DFT results

## Au$_6$In$_3$Pb (P-3m1)
r2SCAN meta-GGA results
magnetic moment: 0.00 μB/formula unit